{"formula": "Ir2Co3Y", "sg": "P6/mmm, hexagonal", "xc": "MACE-MPA-0 (machine-learned potential)", "remark": "doubtful: the cell and its end members may not have kept one structure", "enthalpy of mixing ΔH_mix from the P6/mmm end members YCo5 and YIr5 [meV atom⁻¹]": -30.84}